First-principles data

La2GaFeO6 (R-3)
functional: optB88-vdW+SOC
remark: not the ground state
magnetization M: 0.5 Bohr magnetons per atom

CsPb2PuBr8 (P2/m)
functional: r2SCAN+rVV10
magnetization M: 0.4 Bohr magnetons per atom

Y2Mn3RuGe4 (P-4m2)
functional: r²SCAN
magnetization M: 0.3 Bohr magnetons per atom

Ni4Pt3Zn (C2)
functional: r²SCAN
magnetization M: 0.5 Bohr magnetons per atom

CsCuGaF6 (Imma)
functional: r2SCAN+U
magnetization M: 0.0 Bohr magnetons per atom

Ba8SnO6 (Cmcm)
functional: r²SCAN
magnetization M: 0.0 Bohr magnetons per atom

Mg3Zr2Ti2 (Cmmm)
functional: r²SCAN
magnetization M: 0.0 Bohr magnetons per atom

calcium gadolinium aluminum oxide (I4mm)
functional: r²SCAN
magnetization M: 0.0 Bohr magnetons per atom

Rb3NiO2 (P4_2/mnm), under uniaxial strain of +0.75% in the [110] direction
functional: GGA-PBEsol
magnetization M: 0.2 Bohr magnetons per atom

Ni4Cu(110) (I4/m), 3.9-Å-thick slab
functional: HSE12s
remark: doubtful: the cells may be in different spin or electronic states, so their differences needn't come from the stated change
magnetization M: 0.8 Bohr magnetons per atom

Mg14FeBi (P-6m2)
functional: r²SCAN
magnetization M: 0.2 Bohr magnetons per atom

B5C2 (P21/c)
functional: r²SCAN
magnetization M: 0.0 Bohr magnetons per atom

BaPa4O10 (R-3m)
functional: r²SCAN
magnetization M: 0.1 Bohr magnetons per atom

TiFeGe (Pnma)
functional: r²SCAN
magnetization M: 0.7 Bohr magnetons per atom

Ti3Cu5 (P4/mmm)
functional: r²SCAN
magnetization M: 0.2 Bohr magnetons per atom

MnFe3 (R-3m), +2.4% uniaxial strain along [0001]
functional: SCAN
remark: doubtful: the run may have ended in a false, metastable or unconverged electronic or spin state
magnetization M: 1.9 Bohr magnetons per atom

dipotassium barium hexanitrocuprate(II) (Fmmm)
functional: r²SCAN
magnetization M: 0.0 Bohr magnetons per atom

Ag2HgSnS4 (I-42m)
functional: r²SCAN
magnetization M: 0.0 Bohr magnetons per atom

CrNi2Al3 (P4/mmm), ε_biax = -1% in the (001) plane
functional: GGA-PBEsol
remark: not the ground state
magnetization M: 0.0 Bohr magnetons per atom

Cr3NbHf2N6 (P3m1), at a pressure of 10 GPa
functional: r²SCAN
magnetization M: 0.6 Bohr magnetons per atom

CaMn3Sn4O12 (Im-3)
functional: r2SCAN+U
magnetization M: 0.0 Bohr magnetons per atom

Ba2FeInO5 (Cmc2_1)
functional: r2SCAN+U
magnetization M: 0.0 Bohr magnetons per atom

CaGa2GeN4 (I-42m)
functional: HSE
magnetization M: 0.0 Bohr magnetons per atom

Co5B2 (C2/c)
functional: GGA-PBEsol
magnetization M: 0.7 Bohr magnetons per atom

Bi3InO6 (Cmc21)
functional: r2SCANh
magnetization M: 0.0 Bohr magnetons per atom

Ni2O(SO4) (I4_1/amd)
functional: r2SCAN+U
magnetization M: 0.0 Bohr magnetons per atom

MoFeGa (Imm2), 120° spin spiral
functional: optB86b-vdW
magnetization M: 0.0 Bohr magnetons per atom

PbLa3W4O14 (C2/m)
functional: r2SCAN+U
magnetization M: 0.3 Bohr magnetons per atom

Rb3Mn2Cl7 (I4/mmm)
functional: r2SCAN+U+rVV10
magnetization M: 0.0 Bohr magnetons per atom

TiTaO4 (P2/c)
functional: r2SCAN+D3(BJ)-ATM
magnetization M: 0.2 Bohr magnetons per atom

CoNiTe2O2 (P4mm), +2.4% biaxial strain in the (001) plane
functional: LDA+U
magnetization M: 0.7 Bohr magnetons per atom

MnCoFe2 (P4/mmm), under uniaxial strain of +1.5% in the [001] direction
functional: GGA-PBEsol
magnetization M: 1.8 Bohr magnetons per atom